DFT results

tetragonal YCuOSe in P4/nmm, p-type carriers
functional: HSE06 with spin–orbit coupling
Seebeck coefficient α for a doping density of 1e+18/cm³ at 600 K: 650 μV K⁻¹
Seebeck coefficient α for a doping density of 1e+19/cm³ at 600 K: 453 μV K⁻¹
Seebeck coefficient α for a doping density of 1e+20/cm³ at 600 K: 265 μV K⁻¹
Seebeck coefficient α for a doping density of 1e+21/cm³ at 600 K: 111 μV K⁻¹